Calculated properties

| formula | space group | method | volume of the conventional unit cell [Å³] | number of atoms in the cell |
|---|---|---|---|---|
| NiSi (nickel monosilicide) | P6/mmm | r2SCAN meta-GGA | 150.0 | 12 |